Computed values

| crystal | space group | method | remark | result |
|---|---|---|---|---|
| Pd$_2$RuSc$_3$ | #123 | PET-OMAD-S (machine-learned potential) | - | conventional cell volume 101.1 Å³; number of formula units Z 1; volume per atom 16.85 Å³ |
| ZnCuSe$_2$ | #160 | PBE | - | conventional cell volume (hexagonal axes, 12 atoms) 266.5 Å³ |
| Ag$_2$NaCl$_3$ | #139 | r²SCAN | - | unit-cell volume (Z = 2) 258.1 Å³; volume per atom 21.51 Å³ |
| In$_4$Te$_3$ | #58 | r2SCAN+rVV10 | - | unit cell volume (28 atoms) 898.5 Å³ |
| SnIr$_2$U$_2$ | #127 | r²SCAN | - | volume of the conventional unit cell 211.8 Å³; number of formula units Z 2 |
| Ge3Si | P3m1 | GFN1-xTB (tight binding) | - | unit cell volume 189.6 Å³; number of formula units Z 2 |
| CoMn | #164 | PET-OMat-S (machine-learned potential) | - | unit cell volume 41.97 Å³; number of atoms in the cell 4; volume per atom 10.49 Å³ |
| CuLuBaS$_3$ | #63 | r²SCAN | - | volume of the unit cell (24 atoms) 537.6 Å³; volume per atom 22.40 Å³ |
| BiInCu$_2$Ni$_2$ | #187 | HSE06 | - | unit cell volume 91.36 Å³; number of atoms in the cell 6 |
| K3In2RhO6 | C2/m | r²SCAN | - | conventional cell volume 332.2 Å³; number of atoms in the cell 24; volume per atom 13.84 Å³ |
| M-fergusonite TaSmO$_4$ | - | r²SCAN | - | volume of the conventional unit cell (24 atoms) 309.4 Å³ |
| CrMg$_2$CaSe$_4$ | #69 | HSE06 | not the ground state | cell volume 694.0 Å³; number of atoms in the cell 32 |
| In5PAs3Sb | Imm2 | SCAN+rVV10 | - | unit cell volume 574.2 Å³; number of atoms in the cell 20 |
| Li$_5$H$_4$F | #12 | PBEsol | - | unit-cell volume 159.7 Å³; number of formula units Z 2 |
| α-Ga$_2$O$_3$ | #167 | PET-MAD-S 1.6 (machine-learned potential) | - | cell volume V (hexagonal axes, Z = 6) 289.8 Å³ |
| ZnCoAuHf | #216 | r²SCAN | not the ground state | cell volume V (Z = 4) 253.7 Å³; volume per atom 15.86 Å³ |
| BiSn$_2$Sb$_3$Te$_8$ | #6 | LDA | - | unit-cell volume 441.1 Å³; number of atoms in the cell 14 |
| NaI·H2O | Pmma | r2SCAN+rVV10 | - | unit cell volume 183.1 Å³; number of atoms in the cell 10 |
| AlSc$_2$Ca$_2$Se$_6$ | #12 | SG4 | - | cell volume (Z = 2) 512.4 Å³ |
| In$_4$NP$_2$As | #115 | r²SCAN | - | unit cell volume (Z = 1) 187.3 Å³; volume per atom 23.41 Å³ |
| IrBa$_6$ | #62 | r²SCAN | - | cell volume V (Z = 4) 1640 Å³; volume per atom 58.57 Å³ |
| CaTiO3 | Amm2 | CHGNet 0.3.0 (machine-learned potential) | - | unit-cell volume (10 atoms) 121.5 Å³ |
| BiCmCl6 | C2 | r2SCAN+rVV10 | - | unit-cell volume (16 atoms) 500.3 Å³ |
| Al$_2$MgSe$_4$ | #166 | r²SCAN | - | cell volume V (hexagonal axes, 21 atoms) 517.9 Å³; volume per atom 24.66 Å³ |
| NbCo2Mo | P4mm | PBEsol | - | unit cell volume (4 atoms) 53.09 Å³ |
| InLa$_2$SrN | #123 | r2SCAN+SOC | - | volume of the conventional unit cell 138.6 Å³; number of formula units Z 1 |
| InGaZnO4 | R3m | SevenNet-0 (machine-learned potential) | - | unit cell volume (hexagonal axes, Z = 3) 255.3 Å³ |
| GaZnNiRu | #216 | HISS | - | cell volume V (16 atoms) 199.4 Å³ |
| Cd$_3$TeS$_2$ | #36 | HSE06 | - | volume of the conventional unit cell (24 atoms) 681.8 Å³; volume per atom 28.41 Å³ |
| SeS$_2$ | #1 | SCAN+rVV10 | - | unit cell volume 163.9 Å³; number of atoms in the cell 6 |
| HgAg$_2$GeTe$_3$S | #8 | HSE06 | - | unit cell volume (16 atoms) 483.7 Å³ |
| ZrSn$_2$S$_4$Te$_2$ | #156 | optB88-vdW | - | volume of the conventional unit cell 238.5 Å³; number of atoms in the cell 9; volume per atom 26.50 Å³ |